hydrodresserite (BaAl₂(CO₃)₂(OH)₄·3H₂O) was studied in r2SCAN+rVV10, where its electron mass (along a) equals 0.55 m_e, its electron mass (at 6° from the normal to the ab plane) equals 0.64 m_e and its electron mass (at 7° from b) equals 1.1 m_e.

Within DFT (r2SCAN), Tl₃BiPa₂O₉ (P3̄m1, #164) is found to have a hole mass (in the ab plane) of 0.72 m_e and a hole mass (along c) of 0.71 m_e.

Within DFT (r2SCAN), Cd₂Mg₂SeTe₃ (P3m1, #156) is found to have a lowest optical phonon at the zone centre (negative if imaginary) of 25.04 cm⁻¹, a mean electronic relative permittivity of 5.861 and a long-wavelength refractive index (mean over directions) of 2.421.

Within r2SCAN+rVV10, W3Ag2Ni (P4/mmm) is found to have a volume of 15.0 Å³ per atom.

RhPb₂ on an AlAs (001) substrate was studied in r2SCAN with HSE06 band edges (remark: this method failed its lab check), where its electron barrier equals 0.85 eV and its hole barrier equals 1.14 eV.

Within vdW-DF-C09, the neutral iridium vacancy (V_Ir) in Zr₄IrPt (P4/mcc, #124) (24-atom host supercell, chemical potentials taken from the elemental phases) (remark: doubtful: it includes the strain energy of another functional's geometry) is found to have a formation energy of 3.73 eV.

Within DFT (r2SCAN), SrGaSbO (P63mc) (at 600 K) is found to have a median speed (heat carriers along the best direction) of 1.6 km/s and a median lifetime (heat carriers along the best direction) of 7.2 ps.

Ti₃AlC₂ (0001) (P6₃/mmc) on Cr₂AlC (0001) (P6₃/mmc) was studied in r2SCAN+rVV10, where its work of separation equals 4.59 J/m², its shortest distance across equals 2.49 Å and its contact potential equals -0.204 eV.

The (111) facet of L12 CuAu₃ (CuAu₃-terminated, with CuAu₃ beneath) was studied in DFT (r2SCAN), where its tensile surface stress averaged over directions equals 2.9 N/m.

Within a learned potential, a-As₃₉Si₁₄S₂₈.₇Se₁₈.₃ is found to have a density of 3.166 g/cm³, a number density of 33.557 atoms/nm³ and a mean coordination of 2.677.

CaIrGa₃Al (Pmma, #51) was studied in DFT (r2SCAN), where its interband ε2 (3 eV) equals 19 and its interband ε2 (5 eV) equals 8.6.

Within DFT (r2SCAN), Li₂LaTa₂O₇ (I4/mmm, #139) is found to have a density of 7.24 g/cm³, an energy above competing phases of 53 meV/atom, a cohesive energy of 6.62 eV/atom and a states at Fermi level of 0.11 per eV per atom.

Within hybrid DFT (HSE06), C12H14N4O6Zn (P-1) is found to have a calculated least direct gap of 4.07 eV and a calculated band gap with spin-orbit coupling of 3.98 eV.

Within DFT (r2SCAN), Li₃CuNb₄O₁₂ (P1, #1) is found to have a distance to the next valence band of 0.04 eV.

Within r2SCAN+rVV10, ZrN (100) (Fm3̄m) on Au (100) (Fm3̄m) is found to have a work of separation of 2.23 J/m², a shortest distance across of 2.79 Å and a contact potential of -3.01 eV.

The (201̄) facet of Ga₂₀Sn₄TeO₄₀ (C2/m, #12) was studied in DFT (r2SCAN), where its surface ionization energy equals 7.26 eV.